{"compound": "barium strontium hafnium oxide (BaSrHf2O6)", "space_group": "No. 146", "method": "r2SCAN meta-GGA", "unit cell volume (hexagonal axes) [Å³]": 462.8, "number of formula units Z": 3}
{"compound": "ordered Ta0.5Nb0.5Ir4", "space_group": "No. 38", "method": "r2SCAN meta-GGA", "unit cell volume [Å³]": 294.4, "number of atoms in the cell": 20}
{"compound": "Pt3Ag5 intermetallic", "space_group": "No. 123", "method": "EAM (force field)", "unit cell volume (Z = 1) [Å³]": 129.1}
{"compound": "ordered Hf0.5Zr0.5Au", "space_group": "No. 99", "method": "DFT (PBEsol)", "unit cell volume (4 atoms) [Å³]": 76.34}
{"compound": "Zn4TeS3", "space_group": "No. 215", "method": "r2SCAN+rVV10", "unit cell volume [Å³]": 171.1, "number of formula units Z": 1}
{"compound": "titanium nickel boride (TiNi2B2)", "space_group": "No. 139", "method": "rMS-RPBEl", "unit cell volume [Å³]": 94.54, "number of formula units Z": 2}
{"compound": "ZnBe2Se3", "space_group": "Cc", "method": "r2SCAN meta-GGA", "unit cell volume [Å³]": 453.6, "number of atoms in the cell": 24}
{"compound": "ordered In2.5Al0.5N2As", "space_group": "No. 8", "method": "DFT (PBE)", "unit cell volume [Å³]": 447.0, "number of atoms in the cell": 24}
{"compound": "Nb6FeRh intermetallic", "space_group": "No. 200", "method": "DFT-LDA", "unit cell volume [Å³]": 127.6, "number of atoms in the cell": 8}
{"compound": "lithium copper arsenide (LiCu4As)", "space_group": "No. 63", "method": "r2SCAN+rVV10", "unit cell volume [Å³]": 314.2, "number of formula units Z": 4}
{"compound": "RuCoInAl intermetallic", "space_group": "No. 99", "method": "MACE-MPA-0 (machine-learned potential)", "unit cell volume [Å³]": 57.71, "number of formula units Z": 1}
{"compound": "lutetium scandium tungsten nitride (LuScW2N6)", "space_group": "No. 8", "method": "r2SCAN+rVV10", "unit cell volume [Å³]": 904.8, "number of formula units Z": 8}
{"compound": "scandium aluminum silicide (ScAlSi)", "space_group": "No. 63", "method": "r2SCAN meta-GGA", "unit cell volume [Å³]": 206.2, "number of atoms in the cell": 12}
{"compound": "B1 SnC", "method": "PET-MAD-S 1.6 (machine-learned potential)", "unit cell volume [Å³]": 106.8, "number of atoms in the cell": 8, "volume per atom [Å³]": 13.35}
{"compound": "Fe2NiB", "space_group": "Pnma", "method": "r2SCAN meta-GGA", "unit cell volume (16 atoms) [Å³]": 156.3}
{"compound": "Zr4Al2CN", "space_group": "P-3m1", "method": "PET-OMAD-S (machine-learned potential)", "unit cell volume (8 atoms) [Å³]": 131.8}
{"compound": "NbAl intermetallic", "space_group": "No. 129", "method": "r2SCAN+SOC", "unit cell volume [Å³]": 69.16, "number of formula units Z": 2}
{"compound": "ordered Ga0.6Al0.4As0.4Sb0.6", "space_group": "No. 119", "method": "DFT (PBEsol)", "unit cell volume (20 atoms) [Å³]": 527.1}
{"compound": "molybdenum gallium carbide (Mo3GaC2)", "space_group": "No. 194", "method": "PET-OMat-S (machine-learned potential)", "unit cell volume [Å³]": 149.4, "number of formula units Z": 2}
{"compound": "Rb2Te", "space_group": "P63/mmc", "method": "r2SCAN+rVV10", "unit cell volume (Z = 2) [Å³]": 247.6, "volume per atom [Å³]": 41.27}
{"compound": "InGeO3", "space_group": "No. 162", "method": "DFT-LDA", "unit cell volume [Å³]": 142.4, "number of atoms in the cell": 10}
{"compound": "HgZnC2O6", "space_group": "R-3", "method": "MACE-MPA-0 (machine-learned potential)", "unit cell volume (hexagonal axes) [Å³]": 337.3, "number of formula units Z": 3}
{"compound": "ordered SbScSe1.5Te1.5", "space_group": "No. 160", "method": "HSE06+D3", "unit cell volume (hexagonal axes, 30 atoms) [Å³]": 828.8}
{"compound": "CoNi3SiGe3", "space_group": "No. 6", "method": "MACE-MPA-0 (machine-learned potential)", "unit cell volume (8 atoms) [Å³]": 105.2, "volume per atom [Å³]": 13.15}
{"compound": "copper silicide (Cu7Si2)", "space_group": "No. 164", "method": "PET-OMat-S (machine-learned potential)", "unit cell volume (9 atoms) [Å³]": 107.9, "volume per atom [Å³]": 11.99}
{"compound": "Y3TaO7", "space_group": "Cmcm", "method": "PET-OMat-S (machine-learned potential)", "unit cell volume (44 atoms) [Å³]": 590.6}
{"compound": "LaZrIr intermetallic", "space_group": "No. 129", "method": "r2SCAN meta-GGA", "unit cell volume [Å³]": 149.2, "number of atoms in the cell": 6, "volume per atom [Å³]": 24.86}
{"compound": "ordered Ga0.25Al0.75N", "space_group": "No. 166", "method": "PET-OMat-S (machine-learned potential)", "unit cell volume (hexagonal axes, 24 atoms) [Å³]": 209.7}
{"compound": "thorium cobalt germanide (ThCo2Ge2)", "space_group": "No. 139", "method": "DFT (PBE)", "unit cell volume (Z = 2) [Å³]": 168.6}
{"compound": "IrRhNi2Al4 intermetallic", "space_group": "No. 166", "method": "DFT-LDA", "unit cell volume (hexagonal axes, 24 atoms) [Å³]": 295.5}
{"compound": "H5IO3", "space_group": "No. 5", "method": "r2SCAN+D4", "unit cell volume [Å³]": 484.9, "number of formula units Z": 4}
{"compound": "Co2PtCu4", "space_group": "P1", "method": "EAM (force field)", "unit cell volume (7 atoms) [Å³]": 81.25, "volume per atom [Å³]": 11.61}